{"formula": "CuAu-ordered GaAs0.5P0.5", "case": "mobile holes (h⁺)", "xc": "PBEsol on HSE06 bands with spin–orbit coupling", "μ_drift (300 K) [cm²/Vs]": 370, "300 K thermoelectric weighted mobility (μW) [cm²/Vs]": 130, "carrier diffusion coefficient at 300 K [cm²/s]": 9.6, "transport relaxation time τ at 300 K [fs]": 94, "acoustic phonon contribution to resistivity (to the nearest 5%)": 20, "m*_cond(300 K) [m0]": 0.44}
{"formula": "Zn4Se3S", "sg": "P-43m", "case": "holes", "xc": "PBEsol on HSE06 bands with spin–orbit coupling", "μ_drift (300 K) [cm²/Vs]": 65, "300 K thermoelectric weighted mobility (μW) [cm²/Vs]": 72, "carrier diffusion coefficient at 300 K [cm²/s]": 1.7, "transport relaxation time τ at 300 K [fs]": 26, "acoustic phonon contribution to resistivity (to the nearest 5%)": 5, "m*_cond(300 K) [m0]": 0.70}
{"formula": "chalcopyrite copper aluminium diselenide", "sg": "I-42d", "case": "negative charge carriers (e⁻)", "xc": "PBEsol on HSE06 bands", "μ_drift (300 K) [cm²/Vs]": 1200, "300 K thermoelectric weighted mobility (μW) [cm²/Vs]": 80, "carrier diffusion coefficient at 300 K [cm²/s]": 31, "transport relaxation time τ at 300 K [fs]": 120, "acoustic phonon contribution to resistivity (to the nearest 5%)": 5, "m*_cond(300 K) [m0]": 0.17}
{"formula": "CdAs2", "sg": "I4122", "case": "holes", "xc": "PBEsol on HSE06 bands with spin–orbit coupling", "remark": "Along at least one direction, the mobility isn't converged; The power factor isn't converged with the carriers' mesh of wavevectors", "μ_drift (300 K) [cm²/Vs]": 150, "300 K thermoelectric weighted mobility (μW) [cm²/Vs]": 56, "carrier diffusion coefficient at 300 K [cm²/s]": 3.9, "transport relaxation time τ at 300 K [fs]": 47, "m*_cond(300 K) [m0]": 0.56, "DOS effective mass including valley degeneracy at 300 K [m0]": 0.52}
{"formula": "3R-molybdenum diselenide", "case": "negative charge carriers (e⁻)", "xc": "PBEsol on HSE06 bands with spin–orbit coupling", "remark": "The mobility isn't shown to be converged with the carriers' mesh of wavevectors; The power factor isn't converged with the carriers' mesh of wavevectors", "drift mobility along the a axis at 300 K [cm²/Vs]": 290, "drift mobility along the c axis at 300 K [cm²/Vs]": 380}